tetragonal AlGaTe₂ in I4/mcm, No. 140 | PBEsol | unit cell volume 424.3 Å³ | number of formula units Z 4